First-principles data

| Compound | Space group | System | Method | Result | experimental value |
|---|---|---|---|---|---|
| NaLiBe2F6 | P43212 | - | r2SCAN | density 2.46 g/cm³; energy above competing phases 34 meV/atom; cohesive energy 4.89 eV/atom | - |
| GaBAs2 | P-4m2 | - | PBEsol | lattice constant a 3.648 Å; lattice constant c 5.359 Å; density 5.363 g/cm³; mean distance to the nearest neighbour 2.210 Å | - |
| AlO4W | C2/m, #12 | - | r2SCAN | formation energy -2.71 eV per atom | - |
| As2Se2Te | R-3m, #166 | - | vdW-DF-cx | volume 23.9 Å³ per atom | - |
| Al2GaInN4 | Pm, #6 | +1.5% uniaxial strain along [100], other dimensions held | PBEsol | lowest optical phonon at the zone centre (negative if imaginary) 116.2 cm⁻¹; mean electronic relative permittivity 5.733; long-wavelength refractive index (mean over directions) 2.394 | - |
| sodium hexafluoroarsenate | Cm, #8 | - | r2SCAN | electronic permittivity 1.73; lowest optical vibration at Γ 28 cm⁻¹; highest vibration at Γ, with the longitudinal shift 732 cm⁻¹ | - |
| uranyl sulfate | P21/c, #14 | - | HSE06+D3 | theoretical least direct gap 4.35 eV; density 5.23 g/cm³; energy above competing phases -87 meV/atom | UO2(SO4) (phase not stated): density = 5.24 g/cm³ |
| TaTiW2 | Pmmm, #47 | - | EAM (force field) | shear modulus (Hill average) 95.96 GPa; Young's modulus (Hill average) 249.7 GPa; Poisson's ratio (Hill average) 0.301; longitudinal speed of sound in a polycrystal 4.773 km/s; transverse speed of sound in a polycrystal 2.546 km/s; elastic Debye temperature 331.1 K | - |
| SiC: 4H-SiC with 1 B, 2 C and 1 N added, and 1 Si removed, in charge state +1, structure dee9c6 | - | - | r2SCAN | energy from the start -0.15 eV | - |
| B6IrMo2 | Cmcm, #63 | - | PBE | formation energy -0.36 eV per atom | - |
| BaBr4K2 | I-42d, #122 | - | r2SCAN+rVV10 | volume 33.0 Å³ per atom | - |
| Nb4Sb2TaTe2 | Cm, #8 | - | PBEsol, quasi-harmonic to first order | mean linear thermal expansion from 300 to 1000 K by PBEsol 8.6 10⁻⁶/K; mean linear thermal expansion at 300 K by PBEsol 8.2 10⁻⁶/K; mean Grüneisen parameter at 300 K by PBEsol 1.34; thermal pressure coefficient at 300 K by PBEsol 2.54 MPa/K | - |